| Crystal | Space group | Method | Result |
|---|---|---|---|
| RhTaO4 | P2/c, No. 13 | HSEsol | unit cell volume (Z = 12) 775.4 Å³ |
| Pd2Au3In3 | P4/mmm | r²SCAN+rVV10 | unit cell volume (Z = 1) 141.7 Å³; volume per atom 17.71 Å³ |
| Ge3Hf3N8 | P-6 | PET-OMat-S+D3(BJ) (machine-learned potential) | unit cell volume 205.2 Å³; number of formula units Z 1 |
| Cs2ZnGeCl6 | Fm-3m, No. 225 | PET-OMAD-S (machine-learned potential) | unit cell volume (40 atoms) 1052 Å³ |
| YRh2Sn | I4/mmm | AM05 | unit cell volume (8 atoms) 140.2 Å³ |
| RbNaO | F-43m | DFT-PBEsol | unit cell volume (Z = 4) 244.1 Å³ |
| Sn3Sb | C222, No. 21 | r²SCAN+rVV10 | unit cell volume 220.4 Å³; number of formula units Z 2 |
| Pb2MgS3 | P-3m1, No. 164 | DFT-PBEsol | unit cell volume 137.5 Å³; number of atoms in the cell 6 |
| SrMgZn2Si2 | C2/m, No. 12 | DFT-PBEsol | unit cell volume (Z = 2) 234.1 Å³; volume per atom 19.51 Å³ |
| Ti2PtS4Se2 | P-3m1, No. 164 | rev-vdW-DF2 | unit cell volume 179.2 Å³; number of formula units Z 1 |
| MgNi2Be2 | I4/mmm, No. 139 | DFT-r2SCAN | unit cell volume (10 atoms) 116.3 Å³ |
| BaAgCuSe2 | Cmme, No. 67 | DFT (LDA) | unit cell volume 449.2 Å³; number of atoms in the cell 20 |